Formula; Space group; Functional; Remark; Result
CdO₂Sr₂Te₂Zn; P3m1, trigonal; r2SCAN meta-GGA; -; "unit cell volume 197.6 Å³; number of formula units Z 1; volume per atom 24.70 Å³"
ClCr₅Se₇; R3m, rhombohedral; r2SCAN meta-GGA; -; "unit cell volume (hexagonal axes) 820.2 Å³; number of atoms in the cell 39; volume per atom 21.03 Å³"
Ba₄Ge₃Mg₄Pb; I4mm, tetragonal; PET-OMAD-S (machine-learned potential); -; "unit cell volume 700.8 Å³; number of atoms in the cell 24"
Hf2ZrS3Se3; R3; PET-OMat-S+D3(BJ) (machine-learned potential); -; "unit cell volume (hexagonal axes) 621.4 Å³; number of atoms in the cell 27"
HgLi₂S₂Se₂Si; C2, monoclinic; PET-OMat-S (machine-learned potential); -; "unit cell volume 365.0 Å³; number of formula units Z 2"
Tl2SnCl6; Fm-3m; r²SCAN+rVV10; -; unit cell volume (Z = 4) 961.6 Å³
Mo₂NbSi₆; C222, orthorhombic; MACE-MPA-0 (machine-learned potential); -; unit cell volume (18 atoms) 249.3 Å³
NbNiPt; Pma2; DFT (PBEsol); -; "unit cell volume 172.7 Å³; number of formula units Z 4"
N; C222₁, orthorhombic; PBEsol+D3; -; "unit cell volume (8 atoms) 144.2 Å³; volume per atom 18.03 Å³"
GaIn₄N₅; Imm2, orthorhombic; DFT (PBEsol); -; unit cell volume (20 atoms) 291.8 Å³
Ca₂Ga₃HfO₁₄Si₂Y; C2, monoclinic; HSE06 hybrid DFT; -; "unit cell volume 572.2 Å³; number of formula units Z 2"
Y6C2NO3; C2/m; SevenNet-0 (machine-learned potential); -; "unit cell volume (24 atoms) 363.3 Å³; volume per atom 15.14 Å³"
Mg₃Se₂Te; Immm, orthorhombic; MS0; -; unit cell volume (Z = 2) 268.5 Å³
Cd₁₂S₁₀SeTe; P1, triclinic; DFT (PBEsol); -; "unit cell volume (24 atoms) 619.2 Å³; volume per atom 25.80 Å³"
Mn₄Sn₄Y₃; Immm, orthorhombic; PET-OMat-S (machine-learned potential); -; "unit cell volume 484.2 Å³; number of formula units Z 2"
Ge₅S₄Se₆; C2/m, monoclinic; r²SCAN+D3(BJ); -; "unit cell volume 648.5 Å³; number of formula units Z 2"
CInTiW; P6₃mc, hexagonal; HSE06 hybrid DFT; -; "unit cell volume 115.5 Å³; number of atoms in the cell 8"
Ba2Pd3Ga; Pmm2; BEEF-vdW; -; "unit cell volume 165.8 Å³; number of atoms in the cell 6"
B19 IrW; -; SevenNet-l3i5 (machine-learned potential); -; "unit cell volume (4 atoms) 60.86 Å³; volume per atom 15.22 Å³"
LaPt₃; Pm-3m, cubic; rSCAN; -; "unit cell volume (4 atoms) 74.79 Å³; volume per atom 18.70 Å³"
SrH4N2; I41/amd; optPBE-vdW; -; unit cell volume (28 atoms) 333.9 Å³
Sn; Pm-3m; PET-OMat-S (machine-learned potential); -; "unit cell volume 29.43 Å³; number of atoms in the cell 1"
Mg15HgCd8Te8Se16; P1; HSEsol; -; "unit cell volume 1375 Å³; number of formula units Z 1"
GdZr4N5; P4/nmm; r2SCAN meta-GGA; -; unit cell volume (Z = 2) 253.0 Å³
Ru2O3; R-3c; DFT (PBEsol); -; unit cell volume (hexagonal axes, 30 atoms) 309.0 Å³
C₄NbZr₃; Pm-3m, cubic; PET-OMat-S (machine-learned potential); -; "unit cell volume 100.7 Å³; number of atoms in the cell 8; volume per atom 12.58 Å³"
BeZnS2; P-4m2; DFT (PBEsol); -; "unit cell volume 66.40 Å³; number of atoms in the cell 4; volume per atom 16.60 Å³"
Br₆CaTi; R3, rhombohedral; rev-vdW-DF2; -; "unit cell volume (hexagonal axes) 735.6 Å³; number of atoms in the cell 24"
Re₃Ti₅; P4/mmm, tetragonal; PET-MAD-S 1.6 (machine-learned potential); -; "unit cell volume 125.4 Å³; number of atoms in the cell 8"
Pd₂TiZr₃; P4mm, tetragonal; PET-OMat-S (machine-learned potential); -; "unit cell volume 115.2 Å³; number of formula units Z 1"
Mg₂O₅Te; C2/c, monoclinic; r2SCAN meta-GGA; -; "unit cell volume 354.6 Å³; number of atoms in the cell 32; volume per atom 11.08 Å³"
AlPd₃; P4/mbm, tetragonal; EAM (force field); doubtful; "unit cell volume 242.5 Å³; number of atoms in the cell 16; volume per atom 15.16 Å³"